Simulation summary

Crystal, Symmetry, System, Functional, Result
IrNiBiO6, "P42nm, #102", -, r2SCAN+U, rms thermal displacement of O atoms parallel to c at 298 K 0.067 Å; r.m.s. amplitude of thermal vibration of O transverse to the c-axis at T = 298 K 0.085 Å
FeNi3Pd6, P21/m, -, r2SCAN meta-GGA, heat of formation -0.03 eV per atom
AlAuS2, "Pccm, #49", -, r2SCAN+rVV10, conduction-band effective mass 0.39 m_0
TaHfAlO6, "P42nm, #102", constrained to the AlGeTaO6 lattice, G0W0+BSE, E_b^exc of the direct-exciton ground state 0.627 eV; n(589 nm) with excitonic effects 2.107
(20-1) Cs2GeSe3 surface, "C2/m, #12", "Cs-terminated, with Se beneath, from the bulk band edges", HSE06 hybrid DFT, surface ionization potential (IP) 4.72 eV
Fe5RhIr6, Cmmm, -, r2SCAN meta-GGA, DOS at the Fermi level (SOC included) 0.58 per eV per atom; cohesion energy calculated with SO coupling 5.69 eV per atom
Ga2NiGeO6, "C2/c, #15", -, r2SCAN+U shifted to the HSE06 gap, 589 nm refractive index along an indicatrix axis inclined at 11° to a 1.92; refractive index n along [010] at λ = 589 nm 1.94; refractive index at 19° from [001] at a wavelength of 589 nm 1.95
GdAu2(SO4)4, C2/m, -, r2SCAN meta-GGA, E_hull 0.0 meV atom⁻¹; energy of cohesion 4.39 eV per atom; theoretical density 4.79 g/cm³; formation energy per atom including spin-orbit coupling -1.429 eV per atom
Sc5S7, "C2/m, #12", -, r2SCAN meta-GGA, electron occupation of the 3d subshell per scandium atom 1.7; electron occupation of the 3p subshell per sulfur atom 4.8; S 3p-band center vs. E_F (occupied states) -4.33 eV
SnTh3N3, "C2/m, #12", -, r2SCAN meta-GGA, average Bader charge of Th 2.26 e; average Bader charge of Sn -1.41 e; average Bader charge of N -1.79 e
Ta2AgAl, I4/mmm, -, SevenNet-l3i5 (machine-learned potential), heat of formation -0.02 eV per atom
PtCaP2O7, "Imma, #74", -, r2SCAN shifted to the HSE06 gap, calculated absorption threshold measured from the band-gap energy 2.17 eV; photon energy at which the direct absorption coefficient reaches 10 μm⁻¹ 4.23 eV; α at 589 nm (direct transitions only) 0.072 per μm; ideal solar cell efficiency for a 0.5 μm thick absorber with direct absorption only 0.7 %
TiAlN2, "P4/mmm, #123", -, r2SCAN meta-GGA, bare Drude plasma energy 6.01 eV; lowest principal unscreened plasma frequency 5.50 eV; lowest plasmon energy 2.25 eV; spectral width of the transmission window above the plasmon 0.18 eV; plasmonic FOM (−Re ε/Im ε) at 633 nm 3.2; solar-weighted absorptance of an optically thick sample 36 %
V3TiO8, "P1, #1", -, r2SCAN+U, bulk modulus 169 GPa
genthelvite (Be3Zn4Si3O12S), -, -, r2SCAN meta-GGA, largest linear electro-optic coefficient 0.66 pm/V; (n³r)_max 3.53 pm/V; largest n³r divided by the dielectric constant along the field 0.55 pm/V; index of refraction (n) 1.751
Sc5BS4, "I4/m, #87", -, r2SCAN meta-GGA, electric field gradient V_zz at B 0.53 ×10²¹ V/m²; B-site field-gradient asymmetry parameter 0.00; size of the B NMR quadrupolar coupling C_Q 0.521 MHz; position of the highest-frequency peak in the boron NQR spectrum 0.261 MHz; electric field gradient V_zz at S 1.28 ×10²¹ V/m²; S-site field-gradient asymmetry parameter 0.42